DFT results

r²SCAN run on Ni2Pt2Rh5 (space group C2/m, monoclinic) finished: unit-cell volume = 244.6 Å³, number of atoms in the cell = 18
r²SCAN run on Al3CePt2 (space group P6/mmm, hexagonal) finished: cell volume V (6 atoms) = 108.3 Å³
PBEsol run on CsCl-type AlPd finished: volume of the conventional unit cell = 28.28 Å³, number of atoms in the cell = 2, volume per atom = 14.14 Å³
r²SCAN run on AlAu2La (space group Fm-3m, cubic) finished: cell volume = 352.3 Å³, number of atoms in the cell = 16
RPBE run on BLiS2 (space group I-42d, tetragonal) finished: cell volume V = 247.2 Å³, number of atoms in the cell = 16
TM run on Co3Ru3TaTi (space group P4mm, tetragonal) finished: volume of the conventional unit cell = 103.0 Å³, number of atoms in the cell = 8, volume per atom = 12.88 Å³
r²SCAN run on Ag2MnSnS4 (space group I-42m) finished: cell volume V (16 atoms) = 326.9 Å³
LDA run on C3Hf2Pb3Sn2 (space group R3m, rhombohedral) finished: conventional cell volume (hexagonal axes, 30 atoms) = 609.9 Å³
SevenNet-0 (machine-learned potential) run on Ag6AsNO8 (space group P23) finished: unit-cell volume = 231.1 Å³, number of formula units Z = 1, volume per atom = 14.44 Å³
PBEsol run on AsNa3S4 (space group P-42_1c, tetragonal) finished: unit-cell volume (16 atoms) = 343.7 Å³, volume per atom = 21.48 Å³
HSE06 run on AlMn2V3 (space group P4/mmm, tetragonal) finished: unit cell volume = 73.53 Å³, number of formula units Z = 1
r²SCAN run on CdSe (space group P3_221, trigonal) finished: cell volume (6 atoms) = 151.4 Å³
HSE06 run on Hf2NTi (space group P6_3/mmc, hexagonal) finished: unit cell volume = 129.3 Å³, number of atoms in the cell = 8
PBEsol run on Cu3IrTi4 (space group P4/mmm, tetragonal) finished: unit cell volume (8 atoms) = 113.0 Å³
rev-vdW-DF2 run on GeSb3Se6 (space group R3, rhombohedral) finished: unit cell volume (hexagonal axes) = 876.9 Å³, number of atoms in the cell = 30
r2SCAN+rVV10 run on BiCdFO2 (space group Pnma, orthorhombic) finished: volume of the unit cell = 322.8 Å³, number of atoms in the cell = 20, volume per atom = 16.14 Å³
r2SCAN+U run on LiCoF4 (space group P21212) finished: volume of the unit cell (Z = 2) = 125.0 Å³
PBE run on BeNNa (space group P6_3/mmc, hexagonal) finished: unit-cell volume = 61.20 Å³, number of formula units Z = 2
r2SCAN+rVV10 run on CdNi4Sb12 (space group Im-3, cubic) finished: cell volume (Z = 2) = 777.9 Å³
r²SCAN run on AlGaPt2Zr2 (space group P-6m2, hexagonal) finished: volume of the conventional unit cell = 103.2 Å³, number of formula units Z = 1
PBE run on Cl4OOs (space group I4, tetragonal) finished: conventional cell volume = 409.8 Å³, number of atoms in the cell = 12
r²SCAN run on AgCu2PS4 (space group I-4, tetragonal) finished: cell volume = 297.0 Å³, number of formula units Z = 2
r²SCAN run on Rh7In3Sn6 (space group P-31m) finished: unit cell volume (Z = 1) = 294.7 Å³, volume per atom = 18.42 Å³
r²SCAN run on RhTl3 (space group P42/mnm) finished: volume of the conventional unit cell = 393.6 Å³, number of formula units Z = 4